DFT results

W2TaTi in Imm2 by r²SCAN+rVV10 (remark: doubtful: it includes the strain energy of another functional's geometry) -> formation enthalpy -0.05 eV per atom
C5H11CuN3O3 in P-1 by r²SCAN+rVV10 -> formation enthalpy -0.32 eV per atom